Calculations on Ta2Zr5La3 [Pm] with r²SCAN yield a unit-cell volume (Z = 8) of 2149 Å³ and a volume per atom of 26.86 Å³. With r2SCAN+rVV10, we obtain for C15 LaRu2 [Fd-3m] a volume of the unit cell of 447.4 Å³, a number of formula units Z of 8 and a volume per atom of 18.64 Å³. Calculations on Pd2Cl5F3 [Cm] with WC yield a conventional cell volume of 370.9 Å³ and a number of atoms in the cell of 20. With AM05, we obtain for BiYNa2Te4 [P2/m] a unit cell volume (Z = 1) of 256.1 Å³. With r²SCAN, we obtain for SnPt5Mn [P4/mmm] a volume of the conventional unit cell (7 atoms) of 117.9 Å³. Calculations on CdCu2SiSTe3 [Cm] with HSE06 yield a conventional cell volume of 413.2 Å³ and a number of atoms in the cell of 16. With PBE, we obtain for Ti2LiO4 spinel a unit cell volume (56 atoms) of 602.0 Å³. Calculations on Co5Nb [Cmmm] with SevenNet-0 (machine-learned potential) (remark: doubtful: it relaxed to a cell whose proportions differ from the given one's by over 8%) yield a volume of the conventional unit cell of 140.2 Å³ and a number of formula units Z of 2. Calculations on chalcopyrite magnesium silicon arsenide [I-42d] with r²SCAN yield a conventional cell volume of 373.9 Å³ and a number of formula units Z of 4. With PBEsol, we obtain for Mo5C2 [C2/c] a volume of the unit cell (28 atoms) of 356.2 Å³. Calculations on PtCu [Pmma] with r2SCAN+rVV10 yield a unit cell volume (Z = 2) of 53.11 Å³. With MACE-MPA-0 (machine-learned potential), we obtain for elpasolite InNaCs2Br6 a conventional cell volume (40 atoms) of 1475 Å³. With MACE-MPA-0 (machine-learned potential), we obtain for CrLaGe2 [Cmcm] a unit-cell volume (Z = 4) of 346.7 Å³. With rSCAN, we obtain for Ga2CS [P3m1] a unit cell volume (4 atoms) of 65.08 Å³. With rev-vdW-DF2, we obtain for Pb3HgSnTe5 [R3m] a unit cell volume (hexagonal axes, 30 atoms) of 1022 Å³. With PET-OMat-S (machine-learned potential), we obtain for Pb3SeTe2 [P-3m1] a unit cell volume (Z = 1) of 201.3 Å³ and a volume per atom of 33.54 Å³. Calculations on Zn2CuTi3 [P4/mmm] with PBEsol yield a unit-cell volume of 86.86 Å³ and a number of formula units Z of 1. Calculations on strontium nitride iodide (Sr2NI) [R-3m] with PBE+D3(BJ) yield a volume of the unit cell (hexagonal axes, 12 atoms) of 318.6 Å³. With PBEsol, we obtain for Hg4SSe3 [Cm] (remark: doubtful) a volume of the unit cell (16 atoms) of 451.1 Å³. With r²SCAN, we obtain for PdZn2O3 [P2/m] a unit cell volume (12 atoms) of 144.2 Å³. Calculations on AuIn3 [C2/m] with PET-MAD-S 1.6 (machine-learned potential) (remark: doubtful: it relaxed to a cell whose proportions differ from the given one's by over 8%) yield a conventional cell volume (Z = 2) of 197.9 Å³. With r2SCAN+rVV10, we obtain for In2TeS5 [P21/c] a volume of the conventional unit cell (64 atoms) of 1556 Å³ and a volume per atom of 24.31 Å³. Calculations on Pt3PdSi4 [P-1] with PBEsol yield a unit cell volume of 236.7 Å³, a number of atoms in the cell of 16 and a volume per atom of 14.80 Å³. Calculations on VMn3O6 [P-3m1] with r2SCAN+U yield a volume of the conventional unit cell of 225.4 Å³ and a number of formula units Z of 2.